First-principles data

formula, space group, method, result
rutile IrO₂(100)/monoclinic Sr₂B₂O₅(001), -, r²SCAN+rVV10, shortest interatomic distance across the interface 2.00 angstrom; interface dipole potential 3.33 eV
orthorhombic Al2 Si1 Sn1 Y2, "Amm2, no. 38", r2SCAN, "CIELAB lightness L* 78; CIELAB a* (+ red, − green) -1; b* value 1; C* 2"
orthorhombic Ce1 Li4 O4, "Cmcm, no. 63", r2SCAN, Vzz at the Ce nucleus 30.8 ×10²¹ V/m²; cerium electric field gradient (EFG) asymmetry parameter 0.12
tetragonal Fe3 Ni12 Pd1, "P4/mmm, no. 123", r²SCAN+SOC, spin magnetisation 1.19 T
monoclinic Ag1 Mo3 O14 P2, "P2₁/m, no. 11", r²SCAN+U, b-axis electron effective mass 2.0 mₑ; electron effective mass me* at 2° from a 16 mₑ
monoclinic Br2 H4 O2 Sr1, "C2/m, no. 12", HSE06, electron effective mass 0.45 mₑ
triclinic C₁₃H₁₆N₂O₅, "P1̄, no. 2", r²SCAN+rVV10, "DOS effective mass md* of the conduction band 16 mₑ; NC (300 K) 1.7e+21 per cm³; energy difference between the first and second conduction bands 0.00 eV; mh 23 mₑ; m*_DOS,h 12 mₑ; effective density of states in the valence band at 300 K 1e+21 per cm³"
HfTaN2, P63/mmc, "r²SCAN, from the Fermi surface", mean plasma frequency 5.19 eV